{"formula": "MnGe", "sg": "P213", "xc": "DFT (PBEsol)", "cell volume V (Z = 4) [Å³]": 102.7}
{"formula": "K2SiAs2", "sg": "Ibam", "xc": "r²SCAN+rVV10", "volume of the unit cell (Z = 4) [Å³]": 579.4, "volume per atom [Å³]": 28.97}
{"formula": "SrTiO₃", "sg": "P4mm, No. 99", "xc": "r²SCAN+rVV10", "remark": "doubtful", "cell volume V (Z = 1) [Å³]": 59.57}
{"formula": "ZnMnS₂", "sg": "P4̄m2, No. 115", "xc": "r²SCAN+rVV10", "unit cell volume (4 atoms) [Å³]": 80.64, "volume per atom [Å³]": 20.16}
{"formula": "Cu₃IrIn₈", "sg": "Pm3̄m, No. 221", "xc": "r²SCAN+D3(BJ)-ATM+SOC", "unit cell volume (12 atoms) [Å³]": 248.2, "volume per atom [Å³]": 20.68}
{"formula": "Mg₄SiGe₃N₈", "sg": "P1, No. 1", "xc": "DFT (PBE)", "volume of the unit cell [Å³]": 198.4, "number of formula units Z": 1}
{"formula": "Y₂TiN₃", "sg": "Cmmm, No. 65", "xc": "DFT (PBEsol)", "cell volume [Å³]": 304.3, "number of formula units Z": 4}
{"formula": "KBiTi2O6", "sg": "P4/mmm", "xc": "r2SCAN meta-GGA", "volume of the conventional unit cell [Å³]": 118.5, "number of formula units Z": 1, "volume per atom [Å³]": 11.85}
{"formula": "AgCuPdSb", "sg": "F4̄3m, No. 216", "xc": "WC", "unit cell volume (Z = 4) [Å³]": 263.5}
{"formula": "TaHf₇Si₈", "sg": "Pmmm, No. 47", "xc": "PET-OMAD-S (machine-learned potential)", "unit cell volume (Z = 1) [Å³]": 271.7}
{"formula": "OsC₄O₄", "sg": "Ibam, No. 72", "xc": "r²SCAN+rVV10", "volume of the conventional unit cell (Z = 4) [Å³]": 544.8}
{"formula": "Cs₂ZnSe₂", "sg": "Ibam, No. 72", "xc": "r²SCAN+rVV10", "cell volume V (20 atoms) [Å³]": 698.2, "volume per atom [Å³]": 34.91}
{"formula": "RuCoNi₂", "sg": "R3̄m, No. 166", "xc": "DFT (PBEsol)", "unit cell volume (hexagonal axes) [Å³]": 135.9, "number of formula units Z": 3}
{"formula": "WPtAg", "sg": "P4/nmm, No. 129", "xc": "r2SCAN meta-GGA", "cell volume V [Å³]": 96.03, "number of atoms in the cell": 6}
{"formula": "Al2NP", "sg": "R3m", "xc": "PET-OMat-S (machine-learned potential)", "unit cell volume (hexagonal axes, 12 atoms) [Å³]": 182.6}
{"formula": "Rb₃CoH₆", "sg": "Fm3̄m, No. 225", "xc": "r2SCAN meta-GGA", "volume of the conventional unit cell (Z = 4) [Å³]": 613.6}
{"formula": "Sr₂PdO₃", "sg": "Immm, No. 71", "xc": "r2SCAN meta-GGA", "cell volume (Z = 2) [Å³]": 180.8}
{"formula": "PdPt₅", "sg": "C2/m, No. 12", "xc": "DFT (PBEsol)", "volume of the unit cell [Å³]": 178.6, "number of atoms in the cell": 12}
{"formula": "ZrMoN₂", "sg": "P6̄m2, No. 187", "xc": "SevenNet-0 (machine-learned potential)", "cell volume V (Z = 1) [Å³]": 52.39, "volume per atom [Å³]": 13.10}
{"formula": "CsLiCd₃S₄", "sg": "R3m, No. 160", "xc": "r2SCAN meta-GGA", "volume of the unit cell (hexagonal axes, Z = 3) [Å³]": 695.0, "volume per atom [Å³]": 25.74}
{"formula": "KSrSb", "sg": "P4/nmm, No. 129", "xc": "rVV10", "cell volume (6 atoms) [Å³]": 261.1}
{"formula": "Ca₂BiVO₆", "sg": "Cmc2₁, No. 36", "xc": "r²SCAN+rVV10", "cell volume V [Å³]": 577.2, "number of formula units Z": 4}
{"formula": "Al2SbBi", "sg": "I-42d", "xc": "DFT-LDA", "cell volume [Å³]": 474.7, "number of atoms in the cell": 16}
{"formula": "Al5Ga3P4As4", "sg": "Cm", "xc": "DFT (PBEsol)", "conventional cell volume [Å³]": 704.0, "number of formula units Z": 2}